Computed values

* CsCl-type IrAl: r²SCAN+D3 volume of the conventional unit cell (Z = 1) 26.46 Å³
* CdHgSeTe [Pmm2, no. 25]: r²SCAN+rVV10 volume of the unit cell 127.3 Å³, number of formula units Z 1, volume per atom 31.82 Å³